| Crystal | Space group | Theory | Calculated onset above band gap [eV] | Onset of direct absorption at 10 per μm [eV] | Direct absorption at 589 nm [per μm] | Efficiency of an ideal solar cell 0.5 μm thick by direct absorption [%] |
|---|---|---|---|---|---|---|
| C8H12I2N4Se2 | P-1 | r²SCAN+rVV10 shifted to the HSE06 gap | 0.09 | 3.08 | 0.00 | 3.9 |
| La4Mn3TiO12 | P-1 | r²SCAN+U shifted to the HSE06 gap | 0.32 | 1.86 | 13 | 22.2 |